{"compound": "cubic perovskite LiBaH3", "method": "r²SCAN", "unit cell volume (Z = 1) [Å³]": 63.95}